According to r²SCAN, PbZrO4 [No. 18] has a unit cell volume of 153.4 Å³ and a number of formula units Z of 2.
At the r2SCAN+rVV10 level, FeZnSb6 [No. 12] shows a unit cell volume of 817.6 Å³ and a number of atoms in the cell of 32.
According to r²SCAN, Au2InBi [No. 166] has a unit cell volume (hexagonal axes) of 287.9 Å³, a number of atoms in the cell of 12 and a volume per atom of 23.99 Å³.
According to SevenNet-l3i5 (machine-learned potential), Tl3IBr2 [No. 71] has a unit cell volume of 487.2 Å³ and a number of formula units Z of 2.
At the GGA-PBEsol level, Hg4ZnTe5 [No. 1] shows a unit cell volume of 331.6 Å³ and a number of formula units Z of 1.
According to r²SCAN, Rh3Si4 [No. 62] has a unit cell volume (28 atoms) of 397.0 Å³.
According to GGA-PBEsol, Mn3ZnN [No. 221] has a unit cell volume of 52.11 Å³, a number of formula units Z of 1 and a volume per atom of 10.42 Å³.
At the rSCAN level, TaAlSi [P3212] shows a unit cell volume of 138.7 Å³ and a number of formula units Z of 3.
According to PET-OMAD-S (machine-learned potential), ordered CuSn0.5Si0.5P2 [No. 42] has a unit cell volume of 608.8 Å³ and a number of atoms in the cell of 32.
At the r²SCAN level, A15 V3Pt [No. 223] shows a unit cell volume of 110.2 Å³ and a number of formula units Z of 2.
At the GGA-PBEsol level, spinel iron thiochromite shows a unit cell volume (56 atoms) of 911.5 Å³ and a volume per atom of 16.28 Å³.
At the PET-OMat-S (machine-learned potential) level, Ta2WAl [No. 123] shows a unit cell volume (Z = 1) of 67.99 Å³.
At the DFT-LDA level, Li7Sb [No. 187] shows a unit cell volume of 141.6 Å³ and a number of atoms in the cell of 8.
At the PET-OMat-S (machine-learned potential) level, Ba2Au5As3 [No. 115] shows a unit cell volume of 248.3 Å³ and a number of atoms in the cell of 10.
According to BLYP, Sr2CaAl3 [P4/mmm] has a unit cell volume (6 atoms) of 187.0 Å³.
According to SevenNet-0 (machine-learned potential), KSrGeO3F [P-6m2] has a unit cell volume (Z = 1) of 140.1 Å³.